Simulation summary

rhombohedral RbBiBe2Cl8 [R-3]
functional: r²SCAN shifted to the HSE06 gap+SOC
absorption threshold for vertical transitions at α = 1 μm⁻¹: 3.41 eV
calculated onset energy in excess of the band gap Eg: 0.06 eV
absorption threshold for vertical transitions at α = 10 μm⁻¹: 3.45 eV
direct-transition absorption coefficient α(589 nm): 0.00 per μm
ideal PCE at 0.5 μm absorber thickness (direct transitions only): 1.6 %

rhombohedral KZn2Ta2F15 [R-3c]
functional: r2SCAN meta-GGA
density: 4.49 g/cc
energy above the convex hull of competing phases: 40 meV per atom
cohesive energy per atom: 4.84 eV/atom

rosiaite-type manganese antimonate
functional: r²SCAN+U
pressure coefficient of the highest-frequency mode: 3.4 cm-1/GPa
Grüneisen parameter of the highest-frequency mode: 0.61
lowest mode Grüneisen parameter γi, excluding modes below 50 cm-1: -0.9
incompressibility: 117 GPa

monoclinic Y4N2Te2S [C2/m]
functional: r2SCAN meta-GGA
first moment of the normalized yttrium partial phonon density of states: 162 1/cm
first moment of the normalized nitrogen partial phonon density of states: 460 1/cm
first moment of the normalized tellurium partial phonon density of states: 100 1/cm
first moment of the normalized sulfur partial phonon density of states: 224 1/cm

monoclinic SrCu3Si2 [C2/m]
functional: r2SCAN meta-GGA
density of states at the Fermi level: 0.40 per eV per atom

tetragonal BaAg6Zn2 [P4/mmm]
functional: r2SCAN meta-GGA
Ba 5p orbital occupancy per atom: 6.0
normalized first moment of the occupied Ba 5p projected density of states about EF: -13.71 eV
Ag 4d orbital occupancy per atom: 9.9
normalized first moment of the occupied Ag 4d projected density of states about EF: -4.83 eV
Zn 3d orbital occupancy per atom: 10
normalized first moment of the occupied Zn 3d projected density of states about EF: -7.41 eV

rhombohedral BaAgB9O15 [R3c], absolute temperature 300 K
functional: r2SCAN meta-GGA
κ_lat: 1.8 W/m·K
κL (isotopically pure): 1.8 W/m·K
lattice contribution to the thermal conductivity with 100 nm grains: 1.7 W/m·K
phonon thermal diffusivity: 1.0 mm²/s
isochoric volumetric heat capacity: 1.78 MJ/(m³ K)

bcc W(110)/MgAl2O4(110) interface
functional: r²SCAN+rVV10
shortest interfacial contact distance: 2.19 Å
interface dipole barrier: 0.997 eV